Simulation summary

- Ti₄ZnInN₂ (space group P6̄m2), -2% uniaxial deformation along [11̄00]: PET-MAD-S 1.6 (machine-learned potential) lowest zone-centre optic mode frequency (negative when imaginary) 77.68 cm^-1
- lanthanum monogermanide (space group Pnma): DFT (r2SCAN) lanthanum 5d density of states at the Fermi energy per eV per lanthanum atom 1.00, lanthanum 4f density of states at the Fermi energy per eV per lanthanum atom 0.085, germanium 4s density of states at the Fermi energy per eV per germanium atom 0.035, germanium 4p density of states at the Fermi energy per eV per germanium atom 0.26
- HfTaSe₂Te₂ (space group P1̄), neutral antisite Te on the Se sublattice (next to 2 Hf and 1 Ta), calculated in a cell of 24 atoms: rVV10 (remark: doubtful: it relaxed to a cell whose proportions differ from the given one's by over 8%) N(E) within ~0.4 eV of EF 0.502 states/eV per atom
- LaSc₂Ga₂ (space group I4/mmm): SG4 volume per atom 23.4 Å³ per atom
- YMnSn₂ (space group Pbam), recoil-free γ-ray resonance absorption by tin-119: DFT (r2SCAN) mean isomer shift δ with respect to CaSnO₃ or SnO₂ 1.97 mm/s
- ScCd₃AlO₆ (space group R3m), at a pressure of 4 GPa: hybrid DFT (HSE06) calculated band-gap energy 2.17 eV
- CdAlO2 (space group R-3m): r2SCAN+U volume per atom 11.8 Å³ per atom
- Ba₂Cu₂Te₂S (space group C2/m): r2SCAN+rVV10 average on-site IFC (Ba) 67 N/m, average on-site IFC (Cu) 37 N/m, average on-site IFC (Te) 83 N/m, average on-site IFC (S) 98 N/m